Calculated properties

At the the Bethe-Salpeter equation (on r2SCAN's bands, from G0W0's gap) level, TaLiO₂F₂ in I4̄m2, tetragonal (gap: G0W0) shows a theoretical optical gap (first bright exciton, based on the G₀W₀ band gap) of 4.90 eV.
At the the Bethe-Salpeter equation (on r2SCAN's bands, from G0W0's gap) level, K₂ClF₆H in P1̄, triclinic (gap: G0W0) shows a theoretical optical gap (first bright exciton, based on the G₀W₀ band gap) of 6.71 eV.